WPt8 (I4/mmm); DFT (r2SCAN); lowest optical phonon frequency at Γ (imaginary shown as negative): 80.28 cm⁻¹
MoRuV2 (Fm-3m); DFT-PBEsol; lowest optical phonon frequency at Γ (imaginary shown as negative): 200.2 cm⁻¹; e-ph coupling constant: 0.334; electron mean free path at 300 K: 11.81 nm
HgS2Se2Zn3 (Pm), +3% strain along the [100] axis, no transverse cell relaxation; DFT-PBEsol; lowest optical phonon frequency at Γ (imaginary shown as negative): 34.18 cm⁻¹
ordered Mg0.2Zn0.8Se (I-4); DFT (LDA); lowest optical phonon frequency at Γ (imaginary shown as negative): 66.20 cm⁻¹
As2BaGa2O7 (R32); DFT-PBEsol; lowest optical phonon frequency at Γ (imaginary shown as negative): -37.64 cm⁻¹; average electronic part of the relative permittivity: 3.267; n_avg (long-wavelength limit, mean over directions): 1.807; birefringence (n_e − n_o): -0.098
AgAs2Ga3Se2 (P-4m2); PET-OMAD-S (machine-learned potential); lowest optical phonon frequency at Γ (imaginary shown as negative): 41.53 cm⁻¹; κ_l,avg (300 K): 3.183 W m⁻¹ K⁻¹; lattice thermal conductivity perpendicular to the c axis at 300 K: 3.894 W m⁻¹ K⁻¹; lattice thermal conductivity parallel to c (300 K): 1.762 W m⁻¹ K⁻¹; average lattice thermal conductivity of the isotopically pure crystal at 300 K: 3.216 W m⁻¹ K⁻¹
PdTe2 (P-3m1), +2% uniaxial strain along [11-20]; SevenNet-l3i5 (machine-learned potential); lowest optical phonon frequency at Γ (imaginary shown as negative): 69.93 cm⁻¹
H4Sn (C2/c), under an applied pressure of 1 GPa; r2SCAN+D3(BJ); lowest optical phonon frequency at Γ (imaginary shown as negative): 38.51 cm⁻¹
Nb4Co (I4/m); hybrid DFT (HSE06); lowest optical phonon frequency at Γ (imaginary shown as negative): 127.6 cm⁻¹
Sr4TeSe3 (R-3m); optPBE-vdW; lowest optical phonon frequency at Γ (imaginary shown as negative): 55.70 cm⁻¹
Al2NP (Pmn21); SOGGA11; lowest optical phonon frequency at Γ (imaginary shown as negative): 80.32 cm⁻¹
C3MoTa2V (R3m); DFT-PBEsol; lowest optical phonon frequency at Γ (imaginary shown as negative): 68.85 cm⁻¹; ρ_ab (phonon-limited, 300 K): 47.91 uOhm cm; 300 K lattice-scattering resistivity along c: 77.43 uOhm cm; e-ph coupling constant: 0.628; electron mean free path at 300 K: 3.005 nm
RbCdYF6 (P312); DFT (r2SCAN); lowest optical phonon frequency at Γ (imaginary shown as negative): 62.93 cm⁻¹; average electronic part of the relative permittivity: 1.971; n_avg (long-wavelength limit, mean over directions): 1.404; birefringence (n_e − n_o): -0.059
CaWF6 (Fm-3m); DFT (LDA); lowest optical phonon frequency at Γ (imaginary shown as negative): -38.54 cm⁻¹
GaIn3N5Sc (R3m); HISS; lowest optical phonon frequency at Γ (imaginary shown as negative): 56.26 cm⁻¹
SiO2 (P21), at 8 GPa; DFT-PBEsol; lowest optical phonon frequency at Γ (imaginary shown as negative): 54.11 cm⁻¹; average electronic part of the relative permittivity: 2.563; n_avg (long-wavelength limit, mean over directions): 1.601 [expt.: SiO2 (amorphous) at ambient pressure: electronic permittivity 2.1, refractive index 1.46 (infrared)]